compound & space group & case & functional & remark & result \\
\hline
cesium lead copper fluoride (Cs$_{2}$PbCuF$_{6}$) & Fm-3m, No. 225 & - & r2SCAN & - & DOS effective mass m$_{d}$* of the conduction band 2.7 m0; N$_{c}$ at room temperature 1.1e+20 per cm³; CB1–CB2 separation within the CBM spin channel 3.23 eV; effective mass of a hole (m*$_{h}$) 1.1 m0; m$_{h}$* (DOS) 1.9 m0; valence-band effective DOS at room temperature 6.7e+19 per cm³ \\
P42/n Hf3Ge(110) on R-3c NdAlO3(10-14) & - & - & r2SCAN+rVV10 & this method failed a lab check: work of separation & interfacial work of separation 2.33 J m⁻² \\
intermetallic Ba$_{3}$Sn$_{2}$ & P4$_{3}$2$_{1}$2, No. 96 & - & r2SCAN & - & frequency of the highest polar LO mode 142 cm^-1 \\
RbKAgP & Amm2 & Sr substituting for Rb, 1 in 8 & r2SCAN+SOC & - & calculated widest band gap in the vicinity of the Fermi level 1.385 eV; calculated E$_{gap}$ (HOMO-LUMO) 0.000 eV \\
Ta4Ir5Sb5 & I-4 & - & r2SCAN & - & average LO phonon energy 27 meV \\
Fe$_{12}$Bi$_{11}$NaK$_{4}$O$_{38}$ & I-4m2, No. 119 & - & r2SCAN+rVV10 & - & density ρ 6.54 g/cm³; energy relative to the most stable decomposition products 103 meV per atom; energy of cohesion 4.51 eV per atom \\
WRh$_{3}$/SiGe(110) & - & - & r2SCAN & - & interfacial energy 0.16 J m⁻² \\
C substituting for Si at the Sc$_{3}$Si$_{5}$(11-20)/Si(001) interface & - & 1.12×10¹⁴ per cm² & r2SCAN & another sort of site lies lower; an idealized interface; this method failed its lab check & impurity energy at the interface relative to the Si interior -0.51 eV; interfacial segregation energy relative to bulk Sc$_{3}$Si$_{5}$ -0.93 eV; transfer energy from bulk Si to bulk Sc$_{3}$Si$_{5}$ 0.42 eV; ΔSBH for electrons (doped − undoped) 0.07 eV \\